When cubic TiPdPtZn in F-43m is calculated with r²SCAN, the reflectance at a wavelength of 450 nm is 42 %, the reflectance at a wavelength of 550 nm is 40 %, the reflectance at a wavelength of 633 nm is 49 % and the reflectance at a wavelength of 650 nm is 51 %.
We ran r²SCAN on Pd4Pt4Te in I4/mmm and found that its reflectance at a wavelength of 450 nm is 64 %, its reflectance at a wavelength of 550 nm is 69 %, its reflectance at a wavelength of 633 nm is 73 % and its reflectance at a wavelength of 650 nm is 73 %.